CsNdTa2O7 (space group P4/mmm) / r2SCAN meta-GGA (remark: has imaginary modes) / softest phonon mode frequency (negative if unstable) -154 cm⁻¹ / phonon cutoff frequency 934 cm⁻¹
Li5SbO5 (space group C2/m) / r2SCAN meta-GGA (remark: has imaginary modes) / softest phonon mode frequency (negative if unstable) -43 cm⁻¹ / phonon cutoff frequency 818 cm⁻¹ / ωLO,max at Γ 818 cm⁻¹
Ca2ZrMoO6 (space group P-1) / r²SCAN+U (remark: has imaginary modes) / softest phonon mode frequency (negative if unstable) -116 cm⁻¹ / phonon cutoff frequency 801 cm⁻¹
AgAuGa2S4 (space group I-4) / r2SCAN meta-GGA (remark: has imaginary modes) / softest phonon mode frequency (negative if unstable) -26 cm⁻¹ / phonon cutoff frequency 387 cm⁻¹ / ωLO,max at Γ 387 cm⁻¹